Calculated properties

crystal, symmetry, case, functional, remark, result, experiment
cubic MnF2 (manganese difluoride), "Fm-3m, no. 225", -, r2SCAN+U, -, Néel temperature 4.7 K; T_MFA 12 K; Curie–Weiss temperature -41 K; spin-wave bandwidth 1.7 meV; fastest spin-wave speed 0.59 km s⁻¹, "MnF2 (P42/mnm): Curie-Weiss temperature -80 K (approximate, magnetic susceptibility); MnF2 (rutile, P42/mnm): Néel temperature 67 K"
hexagonal Ni3Cs2S4, "P63/mmc, no. 194", Ni vacancy, r2SCAN+rVV10 with HSE06 band edges, further charges may be stable, lattice relaxation energy for hole capture by the -1 charge state 0.15 eV; mean phonon energy ħω for hole capture at q = -1 20 meV; lower-bound Huang-Rhys factor for capture of a hole by the defect with charge -1 7.6; emission FWHM at 300 K for hole capture in charge state -1 0.21 eV, -